DFT results

LDA predicts that CdPbSeS [I-4m2, no. 119] has a cell volume V (Z = 4) of 373.2 Å³.
EAM (force field) gives NiPdCoFe [Pmmm, no. 47] a cell volume V of 49.25 Å³ and a number of formula units Z of 1.
r²SCAN gives MgBaSb [P4/nmm, no. 129] a cell volume V of 197.6 Å³ and a number of atoms in the cell of 6.
PET-OMat-S (machine-learned potential) gives ordered LaFeSi0.5Ge1.5 [Cm, no. 8] a cell volume V of 614.4 Å³ and a number of atoms in the cell of 32.
r²SCAN gives Sn3Zr5P [P6_3/mcm, no. 193] a cell volume V (Z = 2) of 381.2 Å³.
r²SCAN predicts that Sr3Ca5As4 [C2] has a cell volume V of 706.5 Å³ and a number of atoms in the cell of 24.
PW91 predicts that rutile titanium(IV) oxide has a cell volume V of 63.77 Å³, a number of atoms in the cell of 6 and a volume per atom of 10.63 Å³.
SevenNet-0 (machine-learned potential) predicts that NiCuAl2 [P4/mmm] (remark: doubtful: it relaxed to a cell whose proportions differ from the given one's by over 8%) has a cell volume V of 51.02 Å³, a number of atoms in the cell of 4 and a volume per atom of 12.76 Å³.
rVV10 predicts that PtKH3 [P6_3/mmc, no. 194] has a cell volume V (Z = 2) of 148.0 Å³ and a volume per atom of 14.80 Å³.
LDA predicts that Pb6S5Te [P2/m, no. 10] has a cell volume V of 308.4 Å³ and a number of formula units Z of 1.
SevenNet-0 (machine-learned potential) gives Ni4MgCa [F-43m, no. 216] a cell volume V (Z = 4) of 342.3 Å³.
GGA-PBEsol gives Ir3Au [I4/mmm] a cell volume V (8 atoms) of 117.7 Å³ and a volume per atom of 14.72 Å³.
GGA-PBEsol gives Th2IrGe2 [C2/m] a cell volume V (20 atoms) of 442.0 Å³.
HSE12s gives IrBa2H5 [I4mm, no. 107] a cell volume V of 259.2 Å³ and a number of formula units Z of 2.
r2SCAN+D4 predicts that zirconium chloronitride (ZrNCl) [P4/nmm, no. 129] has a cell volume V (Z = 2) of 139.9 Å³.
r²SCAN gives Sr3CaNi4C4 [I-42m] a cell volume V of 415.2 Å³, a number of atoms in the cell of 24 and a volume per atom of 17.30 Å³.
r²SCAN predicts that SbAlAs2 [P3m1, no. 156] has a cell volume V (Z = 1) of 117.0 Å³.
HSE gives Sr2CuO4 [I4/mmm] a cell volume V of 181.5 Å³ and a number of atoms in the cell of 14.
MACE-MPA-0 (machine-learned potential) gives Ni2GeSi [Pmc2_1, no. 26] a cell volume V of 102.9 Å³, a number of formula units Z of 2 and a volume per atom of 12.87 Å³.
r2SCAN+rVV10 predicts that Ba8Au3Zn [R-3m] has a cell volume V (hexagonal axes) of 1738 Å³ and a number of formula units Z of 3.
r²SCAN gives NpB2 [P6/mmm] a cell volume V of 34.54 Å³ and a number of atoms in the cell of 3.
GGA-PBEsol gives ErTlS2 [P6_3/mmc, no. 194] a cell volume V (8 atoms) of 196.1 Å³ and a volume per atom of 24.52 Å³.
r²SCAN gives YMgIr [Pnma] a cell volume V of 245.3 Å³, a number of formula units Z of 4 and a volume per atom of 20.44 Å³.
r2SCAN+rVV10 predicts that anti-Th3P4-type Bi3Gd4 has a cell volume V of 834.7 Å³ and a number of formula units Z of 4.